Computed values

1. MoTcZn in I4mm: PBEsol with the coupling to phonons Sommerfeld coefficient 11.44 mJ/(mol K²)
2. Ti3Cd2 in I4/mmm: PBEsol with the coupling to phonons Sommerfeld coefficient 11.87 mJ/(mol K²)
3. ThRu2P2 in I4/mmm: PBEsol with the coupling to phonons Sommerfeld coefficient 6.84 mJ/(mol K²)
4. LiAgAl2 in P4/mmm: PBEsol with the coupling to phonons Sommerfeld coefficient 4.03 mJ/(mol K²)
5. YScSe2 in R-3m: PBEsol with the coupling to phonons Sommerfeld coefficient 9.62 mJ/(mol K²)
6. ThP in Fm-3m: PBEsol with the coupling to phonons Sommerfeld coefficient 4.34 mJ/(mol K²)
7. Zr6BiSb in Pm-3: PBEsol with the coupling to phonons Sommerfeld coefficient 59.42 mJ/(mol K²)
8. ScCuSi in P63mc: PBEsol with the coupling to phonons Sommerfeld coefficient 1.13 mJ/(mol K²)
9. NaCaC2 in Imm2: PBEsol with the coupling to phonons Sommerfeld coefficient 2.76 mJ/(mol K²)
10. HfGeSe in P4/nmm: PBEsol with the coupling to phonons Sommerfeld coefficient 1.19 mJ/(mol K²)
11. ScPd3H in Pm-3m: PBEsol with the coupling to phonons Sommerfeld coefficient 1.01 mJ/(mol K²)
12. CsCl-type LuZn: PBEsol with the coupling to phonons Sommerfeld coefficient 5.68 mJ/(mol K²)